Compound, Symmetry, Functional, Interband ε2 (0.5 eV), Interband ε2 (0.75 eV), Interband ε2 (1 eV), Interband ε2 (1.25 eV), Interband ε2 (1.5 eV), Interband ε2 (2 eV)
Sc₃NiAu₂Zn₃, P6̄2m, DFT-r2SCAN, 85, 48, 34, 21, 16, 18